Compound  Space group  Method  Result
LaMgIr2Ga2  P-3m1  r2SCAN meta-GGA  modulus of the magnesium nuclear quadrupole coupling e²Qq/h 2.47 MHz; frequency of the uppermost Mg NQR line 0.741 MHz; electric field gradient Vzz at Ga 9.05 ×10²¹ V/m²; Ga quadrupolar asymmetry parameter ηQ 0.00; modulus of the gallium nuclear quadrupole coupling e²Qq/h 37.4 MHz; frequency of the uppermost Ga NQR line 18.7 MHz
CsTl2BiI6  R3  r²SCAN+rVV10  modulus of the bismuth nuclear quadrupole coupling e²Qq/h 14.0 MHz; frequency of the uppermost Bi NQR line 2.34 MHz
CaZr2Rh3  P4/mmm  r2SCAN meta-GGA  modulus of the zirconium nuclear quadrupole coupling e²Qq/h 3.04 MHz; frequency of the uppermost Zr NQR line 0.913 MHz
Tl3Bi2SbSe6  C2/m  r²SCAN+rVV10  modulus of the antimony nuclear quadrupole coupling e²Qq/h 4.84 MHz; frequency of the uppermost Sb NQR line 1.34 MHz
NaMgCuH4  P21/m  r2SCAN meta-GGA  modulus of the magnesium nuclear quadrupole coupling e²Qq/h 5.37 MHz; frequency of the uppermost Mg NQR line 1.50 MHz; electric field gradient Vzz at Cu 1.23 ×10²¹ V/m²; Cu quadrupolar asymmetry parameter ηQ 0.77; modulus of the copper nuclear quadrupole coupling e²Qq/h 6.56 MHz; frequency of the uppermost Cu NQR line 3.59 MHz
Rb2Mg2InBr7  I4/mmm  r²SCAN+rVV10  modulus of the magnesium nuclear quadrupole coupling e²Qq/h 1.42 MHz; frequency of the uppermost Mg NQR line 0.425 MHz; electric field gradient Vzz at In 0.22 ×10²¹ V/m²; In quadrupolar asymmetry parameter ηQ 0.00; modulus of the indium nuclear quadrupole coupling e²Qq/h 4.01 MHz; frequency of the uppermost In NQR line 0.669 MHz
Zr2TiS4  C2/m  r2SCAN meta-GGA  modulus of the titanium nuclear quadrupole coupling e²Qq/h 28.9 MHz; frequency of the uppermost Ti NQR line 5.71 MHz
Cs2KAcBr6  P21/c  r²SCAN+rVV10  modulus of the potassium nuclear quadrupole coupling e²Qq/h 0.790 MHz; frequency of the uppermost K NQR line 0.401 MHz; electric field gradient Vzz at Ac 3.74 ×10²¹ V/m²; Ac quadrupolar asymmetry parameter ηQ 0.18
C12H15Cl2CoN4O  P-1  r²SCAN+rVV10  modulus of the oxygen nuclear quadrupole coupling e²Qq/h 8.64 MHz; frequency of the uppermost O NQR line 2.34 MHz
ScPd2InGa2  P-3m1  r2SCAN meta-GGA  modulus of the palladium nuclear quadrupole coupling e²Qq/h 99.5 MHz; frequency of the uppermost Pd NQR line 29.9 MHz; electric field gradient Vzz at In -7.82 ×10²¹ V/m²; In quadrupolar asymmetry parameter ηQ 0.00; modulus of the indium nuclear quadrupole coupling e²Qq/h 146 MHz; frequency of the uppermost In NQR line 24.3 MHz
Li4Be3(PO4)3Br sodalite  -  r2SCAN meta-GGA  modulus of the oxygen nuclear quadrupole coupling e²Qq/h 5.77 MHz; frequency of the uppermost O NQR line 1.70 MHz; electric field gradient Vzz at Br 0.00 ×10²¹ V/m²
Zn2GeSiAs4  I-42m  r2SCAN meta-GGA  modulus of the arsenic nuclear quadrupole coupling e²Qq/h 152 MHz; frequency of the uppermost As NQR line 82.5 MHz
Rb2NaNpBr6  P21/c  r²SCAN+U  modulus of the sodium nuclear quadrupole coupling e²Qq/h 0.358 MHz; frequency of the uppermost Na NQR line 0.206 MHz
K2Cu3MgF12  R-3m  r2SCAN meta-GGA  modulus of the copper nuclear quadrupole coupling e²Qq/h 49.1 MHz; frequency of the uppermost Cu NQR line 24.7 MHz; electric field gradient Vzz at Mg 0.61 ×10²¹ V/m²; Mg quadrupolar asymmetry parameter ηQ 0.27; modulus of the magnesium nuclear quadrupole coupling e²Qq/h 2.95 MHz; frequency of the uppermost Mg NQR line 0.873 MHz
BaMg6Al2  P4/mmm  r2SCAN meta-GGA  modulus of the aluminum nuclear quadrupole coupling e²Qq/h 2.97 MHz; frequency of the uppermost Al NQR line 0.891 MHz
TiNbNi2Si4  P4mm  r2SCAN meta-GGA  modulus of the niobium nuclear quadrupole coupling e²Qq/h 25.1 MHz; frequency of the uppermost Nb NQR line 4.18 MHz; electric field gradient Vzz at Ni -0.77 ×10²¹ V/m²; Ni quadrupolar asymmetry parameter ηQ 0.25; modulus of the nickel nuclear quadrupole coupling e²Qq/h 3.01 MHz; frequency of the uppermost Ni NQR line 1.52 MHz
HfVP  Pnma  r2SCAN meta-GGA  modulus of the vanadium nuclear quadrupole coupling e²Qq/h 3.69 MHz; frequency of the uppermost V NQR line 0.790 MHz; electric field gradient Vzz at P -1.32 ×10²¹ V/m²; P quadrupolar asymmetry parameter ηQ 0.93
Ti2MnCu  P4/mmm  r2SCAN meta-GGA  modulus of the manganese nuclear quadrupole coupling e²Qq/h 9.34 MHz; frequency of the uppermost Mn NQR line 2.80 MHz; electric field gradient Vzz at Cu 0.59 ×10²¹ V/m²; Cu quadrupolar asymmetry parameter ηQ 0.00; modulus of the copper nuclear quadrupole coupling e²Qq/h 3.15 MHz; frequency of the uppermost Cu NQR line 1.57 MHz
MgZnSi2P4  I-4  r2SCAN meta-GGA  modulus of the zinc nuclear quadrupole coupling e²Qq/h 7.35 MHz; frequency of the uppermost Zn NQR line 2.21 MHz; electric field gradient Vzz at P -7.00 ×10²¹ V/m²; P quadrupolar asymmetry parameter ηQ 0.70
CaMn2C2  I4/mmm  r2SCAN meta-GGA  modulus of the manganese nuclear quadrupole coupling e²Qq/h 47.3 MHz; frequency of the uppermost Mn NQR line 14.2 MHz; electric field gradient Vzz at C 0.91 ×10²¹ V/m²; C quadrupolar asymmetry parameter ηQ 0.00
LiBiB2O5  C2/c  r2SCAN meta-GGA  modulus of the bismuth nuclear quadrupole coupling e²Qq/h 371 MHz; frequency of the uppermost Bi NQR line 60.2 MHz; electric field gradient Vzz at B 3.11 ×10²¹ V/m²; B quadrupolar asymmetry parameter ηQ 0.25; modulus of the boron nuclear quadrupole coupling e²Qq/h 3.05 MHz; frequency of the uppermost B NQR line 1.54 MHz
LaPdCuSb2  P4/nmm  r2SCAN meta-GGA  modulus of the copper nuclear quadrupole coupling e²Qq/h 6.38 MHz; frequency of the uppermost Cu NQR line 3.19 MHz
CuNiPtS4  Imma  r2SCAN meta-GGA  modulus of the nickel nuclear quadrupole coupling e²Qq/h 7.92 MHz; frequency of the uppermost Ni NQR line 3.99 MHz
Sc3PtGa2Al3  P-62m  r2SCAN meta-GGA  modulus of the gallium nuclear quadrupole coupling e²Qq/h 18.9 MHz; frequency of the uppermost Ga NQR line 9.47 MHz; electric field gradient Vzz at Al -1.50 ×10²¹ V/m²; Al quadrupolar asymmetry parameter ηQ 0.58; modulus of the aluminum nuclear quadrupole coupling e²Qq/h 5.33 MHz; frequency of the uppermost Al NQR line 1.51 MHz
Cs2DyLuS4  P-3m1  r²SCAN+rVV10  modulus of the lutetium nuclear quadrupole coupling e²Qq/h 493 MHz; frequency of the uppermost Lu NQR line 106 MHz
peretaite (CaSb4O4(SO4)2(OH)2·2H2O)  -  r²SCAN+rVV10  modulus of the sulfur nuclear quadrupole coupling e²Qq/h 1.09 MHz; frequency of the uppermost S NQR line 0.553 MHz
GeTaF7  P21  r²SCAN+rVV10  modulus of the tantalum nuclear quadrupole coupling e²Qq/h 2226 MHz; frequency of the uppermost Ta NQR line 464 MHz
TiRuF6  R-3  r²SCAN+U  modulus of the ruthenium nuclear quadrupole coupling e²Qq/h 13.2 MHz; frequency of the uppermost Ru NQR line 3.96 MHz; electric field gradient Vzz at F 11.2 ×10²¹ V/m²; F quadrupolar asymmetry parameter ηQ 0.16
BaPdCuSn2  I-4m2  r2SCAN meta-GGA  modulus of the palladium nuclear quadrupole coupling e²Qq/h 37.3 MHz; frequency of the uppermost Pd NQR line 11.2 MHz; electric field gradient Vzz at Cu 0.35 ×10²¹ V/m²; Cu quadrupolar asymmetry parameter ηQ 0.00; modulus of the copper nuclear quadrupole coupling e²Qq/h 1.87 MHz; frequency of the uppermost Cu NQR line 0.933 MHz
Zr2ZnGa  P4/mmm  r2SCAN meta-GGA  modulus of the zinc nuclear quadrupole coupling e²Qq/h 13.1 MHz; frequency of the uppermost Zn NQR line 3.93 MHz; electric field gradient Vzz at Ga -5.50 ×10²¹ V/m²; Ga quadrupolar asymmetry parameter ηQ 0.00; modulus of the gallium nuclear quadrupole coupling e²Qq/h 22.7 MHz; frequency of the uppermost Ga NQR line 11.4 MHz
LaMg2Ge2  P4/mmm  r2SCAN meta-GGA  modulus of the magnesium nuclear quadrupole coupling e²Qq/h 2.12 MHz; frequency of the uppermost Mg NQR line 0.614 MHz; electric field gradient Vzz at Ge 6.38 ×10²¹ V/m²; Ge quadrupolar asymmetry parameter ηQ 0.00; modulus of the germanium nuclear quadrupole coupling e²Qq/h 30.2 MHz; frequency of the uppermost Ge NQR line 5.04 MHz
cubic nickel diarsenide  -  r2SCAN meta-GGA  modulus of the arsenic nuclear quadrupole coupling e²Qq/h 48.5 MHz; frequency of the uppermost As NQR line 24.3 MHz